Computed values

crystal; space group; functional; result
Be₂CaAs₂; P3̄m1; r2SCAN shifted to the HSE06 gap; "theoretical absorption onset relative to the band gap 1.21 eV; photon energy hν at the 10 per micron onset of direct absorption 2.85 eV; coefficient of direct absorption for 589 nm light 0.045 per μm; limiting efficiency of a 0.5-micrometre-thick solar cell based on the direct absorption spectrum 6.6 %"
Te; P6₃mc; r2SCAN shifted to the HSE06 gap + SOC; "theoretical absorption onset relative to the band gap 0.07 eV; photon energy hν at the 10 per micron onset of direct absorption 0.58 eV; coefficient of direct absorption for 589 nm light 120 per μm; limiting efficiency of a 0.5-micrometre-thick solar cell based on the direct absorption spectrum 4.3 %"
CoCrP₂O₈; P2₁/m; r2SCAN+U shifted to the HSE06 gap; "theoretical absorption onset relative to the band gap 0.12 eV; photon energy hν at the 10 per micron onset of direct absorption 2.52 eV; coefficient of direct absorption for 589 nm light 0.00 per μm; limiting efficiency of a 0.5-micrometre-thick solar cell based on the direct absorption spectrum 13.4 %"
CaCdPH; P63mc; r2SCAN shifted to the HSE06 gap; "theoretical absorption onset relative to the band gap 0.69 eV; photon energy hν at the 10 per micron onset of direct absorption 3.20 eV; coefficient of direct absorption for 589 nm light 0.00 per μm; limiting efficiency of a 0.5-micrometre-thick solar cell based on the direct absorption spectrum 9.1 %"
Ni₄CuLa₅Sr₅O₂₀; P1; r2SCAN+U shifted to the HSE06 gap; "theoretical absorption onset relative to the band gap 0.10 eV; photon energy hν at the 10 per micron onset of direct absorption 0.82 eV; limiting efficiency of a 0.5-micrometre-thick solar cell based on the direct absorption spectrum 17.4 %"
C₁₀H₁₁NO₂S; P1̄; r2SCAN+rVV10 shifted to the HSE06 gap; "theoretical absorption onset relative to the band gap 0.14 eV; photon energy hν at the 10 per micron onset of direct absorption 3.56 eV; coefficient of direct absorption for 589 nm light 0.00 per μm; limiting efficiency of a 0.5-micrometre-thick solar cell based on the direct absorption spectrum 1.0 %"
Cl₂AsF₆; C2/m; r2SCAN+rVV10 shifted to the HSE06 gap; "theoretical absorption onset relative to the band gap 0.07 eV; photon energy hν at the 10 per micron onset of direct absorption 2.18 eV; coefficient of direct absorption for 589 nm light 2.9 per μm; limiting efficiency of a 0.5-micrometre-thick solar cell based on the direct absorption spectrum 19.1 %"
AlAgK₂H₆; I4/mmm; r2SCAN shifted to the HSE06 gap; "theoretical absorption onset relative to the band gap 0.90 eV; photon energy hν at the 10 per micron onset of direct absorption 2.32 eV; coefficient of direct absorption for 589 nm light 0.00 per μm; limiting efficiency of a 0.5-micrometre-thick solar cell based on the direct absorption spectrum 9.3 %"
AgBa₂LiP₂; P6̄m2; r2SCAN+rVV10 shifted to the HSE06 gap; "theoretical absorption onset relative to the band gap 0.52 eV; photon energy hν at the 10 per micron onset of direct absorption 2.19 eV; coefficient of direct absorption for 589 nm light 8.2 per μm; limiting efficiency of a 0.5-micrometre-thick solar cell based on the direct absorption spectrum 18.4 %"
Sc₃MnK₃Se₈; R3̄m; r2SCAN+rVV10 shifted to the HSE06 gap; "theoretical absorption onset relative to the band gap 0.28 eV; photon energy hν at the 10 per micron onset of direct absorption 2.36 eV; coefficient of direct absorption for 589 nm light 6.9 per μm; limiting efficiency of a 0.5-micrometre-thick solar cell based on the direct absorption spectrum 11.4 %"
AlGaCu₂Se₂S₂; C2; r2SCAN shifted to the HSE06 gap; "theoretical absorption onset relative to the band gap 0.10 eV; photon energy hν at the 10 per micron onset of direct absorption 3.19 eV; coefficient of direct absorption for 589 nm light 0.00 per μm; limiting efficiency of a 0.5-micrometre-thick solar cell based on the direct absorption spectrum 16.3 %"
TlNpO3(TeO3); P1; r2SCAN shifted to the HSE06 gap + SOC; "theoretical absorption onset relative to the band gap 0.07 eV; photon energy hν at the 10 per micron onset of direct absorption 3.36 eV; coefficient of direct absorption for 589 nm light 0.00 per μm; limiting efficiency of a 0.5-micrometre-thick solar cell based on the direct absorption spectrum 12.9 %"
ScLi₂AsSe₄; P2/m; r2SCAN shifted to the HSE06 gap; "theoretical absorption onset relative to the band gap 0.56 eV; photon energy hν at the 10 per micron onset of direct absorption 2.52 eV; coefficient of direct absorption for 589 nm light 0.00 per μm; limiting efficiency of a 0.5-micrometre-thick solar cell based on the direct absorption spectrum 12.9 %"
NaCs₂BAs₂; C2/m; r2SCAN+rVV10 shifted to the HSE06 gap; "theoretical absorption onset relative to the band gap 0.26 eV; photon energy hν at the 10 per micron onset of direct absorption 2.59 eV; coefficient of direct absorption for 589 nm light 0.00 per μm; limiting efficiency of a 0.5-micrometre-thick solar cell based on the direct absorption spectrum 11.6 %"
BiKTe₂; R3̄m; r2SCAN shifted to the HSE06 gap + SOC; "theoretical absorption onset relative to the band gap 0.15 eV; photon energy hν at the 10 per micron onset of direct absorption 1.29 eV; coefficient of direct absorption for 589 nm light 27 per μm; limiting efficiency of a 0.5-micrometre-thick solar cell based on the direct absorption spectrum 25.7 %"
BiPbS₂Br; P2₁/m; r2SCAN+rVV10 shifted to the HSE06 gap; "theoretical absorption onset relative to the band gap 0.63 eV; photon energy hν at the 10 per micron onset of direct absorption 2.93 eV; coefficient of direct absorption for 589 nm light 0.042 per μm; limiting efficiency of a 0.5-micrometre-thick solar cell based on the direct absorption spectrum 9.8 %"
MgBiKI₆; P312; r2SCAN shifted to the HSE06 gap + SOC; "theoretical absorption onset relative to the band gap 0.01 eV; photon energy hν at the 10 per micron onset of direct absorption 2.55 eV; coefficient of direct absorption for 589 nm light 0.00 per μm; limiting efficiency of a 0.5-micrometre-thick solar cell based on the direct absorption spectrum 14.3 %"
MnCa₂BaSe₄; Cmcm; r2SCAN+rVV10 shifted to the HSE06 gap; "theoretical absorption onset relative to the band gap 0.67 eV; photon energy hν at the 10 per micron onset of direct absorption 3.61 eV; coefficient of direct absorption for 589 nm light 0.00 per μm; limiting efficiency of a 0.5-micrometre-thick solar cell based on the direct absorption spectrum 2.6 %"
CuBrCl; Cmc2₁; r2SCAN+rVV10 shifted to the HSE06 gap; "theoretical absorption onset relative to the band gap 0.05 eV; photon energy hν at the 10 per micron onset of direct absorption 2.55 eV; coefficient of direct absorption for 589 nm light 0.00 per μm; limiting efficiency of a 0.5-micrometre-thick solar cell based on the direct absorption spectrum 13.2 %"
Sr3Te2Se; P-3m1; r2SCAN+rVV10 shifted to the HSE06 gap; "theoretical absorption onset relative to the band gap 0.74 eV; photon energy hν at the 10 per micron onset of direct absorption 3.43 eV; coefficient of direct absorption for 589 nm light 0.00 per μm; limiting efficiency of a 0.5-micrometre-thick solar cell based on the direct absorption spectrum 2.0 %"
PbSrSe₂; P4/mmm; r2SCAN+rVV10 shifted to the HSE06 gap; "theoretical absorption onset relative to the band gap 0.20 eV; photon energy hν at the 10 per micron onset of direct absorption 2.11 eV; coefficient of direct absorption for 589 nm light 9.8 per μm; limiting efficiency of a 0.5-micrometre-thick solar cell based on the direct absorption spectrum 27.8 %"
Ti₄La₃BaO₁₂; P1; r2SCAN+U shifted to the HSE06 gap; "theoretical absorption onset relative to the band gap 0.27 eV; photon energy hν at the 10 per micron onset of direct absorption 1.77 eV; coefficient of direct absorption for 589 nm light 22 per μm; limiting efficiency of a 0.5-micrometre-thick solar cell based on the direct absorption spectrum 24.7 %"
FeLiCs₃O₄; Cc; r2SCAN+U shifted to the HSE06 gap; "theoretical absorption onset relative to the band gap 0.01 eV; photon energy hν at the 10 per micron onset of direct absorption 2.76 eV; coefficient of direct absorption for 589 nm light 0.00 per μm; limiting efficiency of a 0.5-micrometre-thick solar cell based on the direct absorption spectrum 8.6 %"
LiCoPtS4; Imma; r2SCAN shifted to the HSE06 gap; "theoretical absorption onset relative to the band gap 0.61 eV; photon energy hν at the 10 per micron onset of direct absorption 2.55 eV; coefficient of direct absorption for 589 nm light 0.00 per μm; limiting efficiency of a 0.5-micrometre-thick solar cell based on the direct absorption spectrum 12.7 %"